crystal & symmetry & method & largest Pockels coefficient [pm/V] & largest n3r [pm/V] & largest n3r over the permittivity along the field [pm/V] \\
\hline
ZrW2O8 & Pmn21 & r2SCAN & 3.10 & 18.4 & 1.82 \\